| Compound | Symmetry | Theory | Result |
|---|---|---|---|
| scheelite-type NaTcO$_{4}$ | - | DFT (r2SCAN) | volume of the unit cell (24 atoms) 328.3 Å³ |
| Ni | Fm-3m | DFT-PBEsol | volume of the unit cell 41.54 Å³; number of atoms in the cell 4 |
| Mg$_{3}$Er | No. 225 | SOGGA | unit cell volume (16 atoms) 386.9 Å³ |
| Ti3CuGa2 | P4/mmm | DFT (r2SCAN) | unit cell volume 90.30 Å³; number of atoms in the cell 6 |
| MnAu$_{3}$Sn$_{4}$ | No. 64 | DFT (r2SCAN) | conventional cell volume (32 atoms) 718.1 Å³ |
| CdHgS$_{2}$ | No. 8 | Stillinger-Weber (force field) | unit-cell volume 599.6 Å³; number of formula units Z 6 |
| VNbN$_{2}$ | No. 123 | revTPSS | unit cell volume (4 atoms) 40.27 Å³; volume per atom 10.07 Å³ |
| Mn$_{4}$Fe$_{2}$InGa | No. 47 | PET-OMat-S (machine-learned potential) | unit cell volume 104.9 Å³; number of atoms in the cell 8 |
| Ti$_{2}$PSb | No. 194 | LAK | unit-cell volume 147.9 Å³; number of formula units Z 2 |
| Co1 Re1 Se4 | Cmmm | DFT (r2SCAN) | unit cell volume 235.5 Å³; number of formula units Z 2 |
| Cs$_{2}$HF | No. 166 | r2SCAN+rVV10 | conventional cell volume (hexagonal axes, Z = 3) 340.8 Å³ |
| B2S3 | P1 | DFT (r2SCAN) | unit cell volume 221.3 Å³; number of atoms in the cell 10 |
| KTaO$_{3}$ | No. 160 | DFT-PBEsol | cell volume V (hexagonal axes, 15 atoms) 189.6 Å³ |
| Cd$_{2}$SbCl | No. 160 | DFT-PBEsol | unit-cell volume (hexagonal axes) 387.5 Å³; number of atoms in the cell 12 |
| Ca3TeO6 | P-31c | DFT (r2SCAN) | unit cell volume (20 atoms) 288.0 Å³; volume per atom 14.40 Å³ |
| Hf$_{5}$CN$_{4}$ | No. 87 | PET-OMAD-S (machine-learned potential) | cell volume 230.8 Å³; number of formula units Z 2; volume per atom 11.54 Å³ |
| KCl$_{5}$ | No. 8 | rev-vdW-DF2 | unit-cell volume (12 atoms) 358.2 Å³ |
| HfNi3 | Pmmn | SevenNet-l3i5 (machine-learned potential) | cell volume V 103.7 Å³; number of atoms in the cell 8; volume per atom 12.96 Å³ |
| TaNb$_{3}$W$_{2}$Mo$_{2}$ | No. 107 | DFT (r2SCAN) | cell volume V (16 atoms) 267.6 Å³ |
| RhCdZn | No. 123 | DFT (r2SCAN) | unit cell volume 111.7 Å³; number of formula units Z 2 |
| KHS | I4mm | SCAN | unit-cell volume 149.2 Å³; number of atoms in the cell 6; volume per atom 24.86 Å³ |
| LiCuGa$_{2}$S$_{4}$ | No. 5 | DFT-PBEsol | cell volume 301.7 Å³; number of formula units Z 2; volume per atom 18.85 Å³ |
| Ag$_{8}$V$_{7}$MoF$_{48}$ | No. 2 | DFT (r2SCAN) | unit cell volume (64 atoms) 901.1 Å³ |
| UNi$_{4}$As$_{2}$ | No. 136 | DFT (r2SCAN) | volume of the conventional unit cell (Z = 2) 196.4 Å³ |